Computed values

According to r2SCAN with HSE06 band edges, N replacing O (N_O) in monoclinic Zn2As2O7 [C2/c, No. 15] (8f site at (0.13, 0.5, 0.77)) has an E_ZPL (electron capture, initial charge 0) of 2.35 eV, a lattice relaxation energy for electron capture by the 0 charge state of 0.94 eV, a mean phonon energy ħω for electron capture at q = 0 of 66 meV and a lower bound on the Huang–Rhys factor S for electron capture in charge state 0 of 14.2.
According to r2SCAN with HSE06 band edges, H at an interstitial site (H_i) in wolframite-type MgMoO4 (remark: further charges may be stable) has a 0–0 transition energy for hole capture starting from charge state 0 of 3.06 eV, an E_rel (h⁺ capture at q = 0) of 0.85 eV, an average phonon energy ⟨ħω⟩ for hole trapping at a defect of charge 0 of 84 meV, a lower-bound estimate of the Huang–Rhys parameter S for hole trapping in charge state 0 of 10.1, a classical hole capture barrier from the configuration coordinate diagram (initial charge 0) of 1.45 eV and an emission peak energy for radiative hole capture in charge state 0 of 2.21 eV.
At the r2SCAN with HSE06 band edges level, Cu replacing C (Cu_C) in 3C-SiC (remark: further charges may be stable) shows an E_ZPL (electron capture, initial charge +3) of 1.20 eV, a lattice relaxation energy for electron capture by the +3 charge state of 0.74 eV, a mean phonon energy ħω for electron capture at q = +3 of 28 meV and a classical barrier height Eb for radiationless electron capture at defect charge +3 of 0.07 eV.
According to r2SCAN with HSE06 band edges, La on Ba's site in Ba2CaWO6 [I4/m] (remark: further charges may be stable) has a 0–0 transition energy for hole capture starting from charge state 0 of 3.71 eV, an E_rel (h⁺ capture at q = 0) of 0.90 eV, an average phonon energy ⟨ħω⟩ for hole trapping at a defect of charge 0 of 76 meV, a lower-bound estimate of the Huang–Rhys parameter S for hole trapping in charge state 0 of 11.9, a classical hole capture barrier from the configuration coordinate diagram (initial charge 0) of 2.21 eV and an emission peak energy for radiative hole capture in charge state 0 of 2.82 eV.
At the r2SCAN with HSE06 band edges level, the Co vacancy (V_Co) in half-Heusler TaCoSn [F-43m, No. 216] shows an E_ZPL (electron capture, initial charge +2) of 1.21 eV, a lattice relaxation energy for electron capture by the +2 charge state of 0.05 eV, an emission maximum assuming radiative electron capture by a center of charge +2 of 1.16 eV and an emission linewidth at 300 K for electron capture by the +2 charge state of 0.12 eV.
According to HSE, Nb replacing Ti (Nb_Ti) in triclinic ordered Hf0.5Ti0.5O2 [P-1, No. 2] (remark: further charges may be stable) has a 0–0 transition energy for hole capture starting from charge state 0 of 3.89 eV, an E_rel (h⁺ capture at q = 0) of 0.89 eV, an average phonon energy ⟨ħω⟩ for hole trapping at a defect of charge 0 of 84 meV, a lower-bound estimate of the Huang–Rhys parameter S for hole trapping in charge state 0 of 10.7, a classical hole capture barrier from the configuration coordinate diagram (initial charge 0) of 2.52 eV and an emission peak energy for radiative hole capture in charge state 0 of 3.00 eV.
According to r2SCAN with HSE06 band edges, Mn on Zn's site in Zn4B6O13 [I-43m] has an E_ZPL (electron capture, initial charge +1) of 3.85 eV.
According to r2SCAN with HSE06 band edges, Se vacancy in BaCuSeF [P4/nmm] has an E_ZPL (electron capture, initial charge +2) of 1.51 eV, a lattice relaxation energy for electron capture by the +2 charge state of 0.51 eV, a mean phonon energy ħω for electron capture at q = +2 of 15 meV, a lower bound on the Huang–Rhys factor S for electron capture in charge state +2 of 33.1, a classical barrier height Eb for radiationless electron capture at defect charge +2 of 0.50 eV and an emission maximum assuming radiative electron capture by a center of charge +2 of 1.00 eV.
At the r2SCAN with HSE06 band edges level, N replacing O (N_O) in triclinic IrP3O9 [P-1, No. 2] (2i Wyckoff site with reduced coordinates (0.48, 0.17, 0.23)) (remark: further charges may be stable) shows an E_ZPL (electron capture, initial charge 0) of 2.63 eV, a lattice relaxation energy for electron capture by the 0 charge state of 0.65 eV, a mean phonon energy ħω for electron capture at q = 0 of 115 meV, a lower bound on the Huang–Rhys factor S for electron capture in charge state 0 of 5.7, a classical barrier height Eb for radiationless electron capture at defect charge 0 of 1.50 eV and an emission maximum assuming radiative electron capture by a center of charge 0 of 1.97 eV.
At the r2SCAN with HSE06 band edges level, the Sn vacancy (V_Sn) in tetragonal MgBeSn2P4 [I-4, No. 82] (Wyckoff position 2d (0, 0.5, 0.75)) (remark: further charges may be stable) shows an E_ZPL (electron capture, initial charge +1) of 1.65 eV, a lattice relaxation energy for electron capture by the +1 charge state of 0.32 eV, an emission maximum assuming radiative electron capture by a center of charge +1 of 1.33 eV and an emission linewidth at 300 K for electron capture by the +1 charge state of 0.32 eV.
According to r2SCAN with HSE06 band edges, Al replacing Ge (Al_Ge) in orthorhombic BaGe2O5 [Cmce, No. 64] (8f site at (0, 0.17, 0.82)) (remark: further charges may be stable) has an E_ZPL (electron capture, initial charge 0) of 2.39 eV, a lattice relaxation energy for electron capture by the 0 charge state of 1.40 eV, a mean phonon energy ħω for electron capture at q = 0 of 58 meV, a lower bound on the Huang–Rhys factor S for electron capture in charge state 0 of 24.3 and an emission maximum assuming radiative electron capture by a center of charge 0 of 0.99 eV.
At the r2SCAN with HSE06 band edges level, the O vacancy (V_O) in monoclinic AgMoO2(PO4) [P2_1/c, No. 14] (site multiplicity 4, Wyckoff letter e, coordinates 0.04 0.16 0.76) shows a 0–0 transition energy for hole capture starting from charge state +1 of 1.78 eV, an E_rel (h⁺ capture at q = +1) of 0.87 eV, an average phonon energy ⟨ħω⟩ for hole trapping at a defect of charge +1 of 91 meV, a classical hole capture barrier from the configuration coordinate diagram (initial charge +1) of 0.24 eV, an emission peak energy for radiative hole capture in charge state +1 of 0.91 eV and a photoluminescence linewidth at 300 K for recombination of a valence-band hole with the defect in charge state +1 of 0.68 eV.